Computed values

Compound & Symmetry & Theory & Result \\
\hline
tetragonal CoAgSn$_4$ & P4/mmm & DFT-PBEsol & volume of the unit cell (Z = 1) 131.3 Å³; volume per atom 21.88 Å³ \\
triclinic ordered Al$_{0.25}$In$_{0.75}$Se & P1 & r²SCAN+D4 & cell volume V 215.8 Å³; number of atoms in the cell 8 \\
orthorhombic W$_2$Ru$_3$Ir$_3$ & Amm2 & PET-OMAD-S (machine-learned potential) & unit-cell volume (Z = 2) 225.2 Å³ \\
cubic BeZn$_3$S$_4$ & P$\bar{4}$3m & DFT-PBE & volume of the unit cell (Z = 1) 148.9 Å³; volume per atom 18.62 Å³ \\